Computed values

- Ta3W2Ru in #123: HSEsol lowest Γ-point phonon frequency excluding acoustic modes (imaginary reported as negative) 80.66 cm⁻¹
- Na2HfSeO6 in #148, with the lattice vectors of Na2HfTeO6: HISS+SOC lowest Γ-point phonon frequency excluding acoustic modes (imaginary reported as negative) 44.64 cm⁻¹
- Na2GeBr2Cl2 in Cmmm: PBEsol lowest Γ-point phonon frequency excluding acoustic modes (imaginary reported as negative) 39.66 cm⁻¹, average high-frequency dielectric constant 3.670, direction-averaged n(0) 1.916
- La2CuO2 in I4/mmm: HSE06 lowest Γ-point phonon frequency excluding acoustic modes (imaginary reported as negative) 62.09 cm⁻¹
- WVC2 in #25: r²SCAN lowest Γ-point phonon frequency excluding acoustic modes (imaginary reported as negative) 206.7 cm⁻¹
- YFI2 in P63/mmc, -1.5% biaxial strain in the (11-20) plane: HSE06+D3 lowest Γ-point phonon frequency excluding acoustic modes (imaginary reported as negative) 12.99 cm⁻¹
- Ta2WO8 in Cm, +1.5% biaxial strain in the (001) plane: SevenNet-0 (machine-learned potential) lowest Γ-point phonon frequency excluding acoustic modes (imaginary reported as negative) -153.6 cm⁻¹
- KLi2Sb in #38: PBEsol lowest Γ-point phonon frequency excluding acoustic modes (imaginary reported as negative) -25.18 cm⁻¹
- Cd3PClI2 in #6: PBEsol lowest Γ-point phonon frequency excluding acoustic modes (imaginary reported as negative) 24.43 cm⁻¹
- CaBiS3 in #12: PBEsol lowest Γ-point phonon frequency excluding acoustic modes (imaginary reported as negative) 17.51 cm⁻¹, average high-frequency dielectric constant 9.432, direction-averaged n(0) 3.071
- ZrRhNiCu in #47, uniaxial strain ε = +1.5% along [001]: PET-OMAD-S (machine-learned potential) lowest Γ-point phonon frequency excluding acoustic modes (imaginary reported as negative) 144.9 cm⁻¹
- MgNb2Ir3 in #123: PET-OMAD-S (machine-learned potential) lowest Γ-point phonon frequency excluding acoustic modes (imaginary reported as negative) 71.20 cm⁻¹
- MgAlGaSnAs4 in #82, external pressure of 3 GPa: r²SCAN lowest Γ-point phonon frequency excluding acoustic modes (imaginary reported as negative) 70.96 cm⁻¹
- Ag3AuSe2 in #155, uniaxial strain ε = +1% along [11-20]: PET-MAD-S 1.6 (machine-learned potential) lowest Γ-point phonon frequency excluding acoustic modes (imaginary reported as negative) 49.50 cm⁻¹
- AuFe2Zn in P4/mmm: r²SCAN lowest Γ-point phonon frequency excluding acoustic modes (imaginary reported as negative) 118.1 cm⁻¹
- KAgZn3O4 in #8: r²SCAN lowest Γ-point phonon frequency excluding acoustic modes (imaginary reported as negative) -41.78 cm⁻¹
- FrCs3I4 in #65: r2SCAN+D3(BJ)-ATM lowest Γ-point phonon frequency excluding acoustic modes (imaginary reported as negative) 16.81 cm⁻¹, average high-frequency dielectric constant 2.678, direction-averaged n(0) 1.637
- Zr3ZnAl2 in #123: PBEsol lowest Γ-point phonon frequency excluding acoustic modes (imaginary reported as negative) 99.65 cm⁻¹, 300 K lattice-scattering resistivity in the basal plane 26.36 μΩ cm, phonon contribution to the c-axis resistivity at 300 K 65.88 μΩ cm, λ_e-ph 0.658, electron MFP at 300 K 3.579 nm
- K3NaSe4O10 in #6, with the lattice vectors of K3NaS4O10: PBEsol lowest Γ-point phonon frequency excluding acoustic modes (imaginary reported as negative) -89.75 cm⁻¹, average high-frequency dielectric constant 3.249, direction-averaged n(0) 1.802
- PbSnSe2 in #160: revPBE0 lowest Γ-point phonon frequency excluding acoustic modes (imaginary reported as negative) 35.59 cm⁻¹
- XeF2 in #139: SevenNet-0+D3(BJ) (machine-learned potential) lowest Γ-point phonon frequency excluding acoustic modes (imaginary reported as negative) 89.15 cm⁻¹
- Sc3Bi2AgSe8 in R3m: r²SCAN lowest Γ-point phonon frequency excluding acoustic modes (imaginary reported as negative) 46.88 cm⁻¹
- CaPtGe in Imm2: r²SCAN lowest Γ-point phonon frequency excluding acoustic modes (imaginary reported as negative) 75.80 cm⁻¹
- LiFe2IO6 in R3: HSE06 lowest Γ-point phonon frequency excluding acoustic modes (imaginary reported as negative) 50.24 cm⁻¹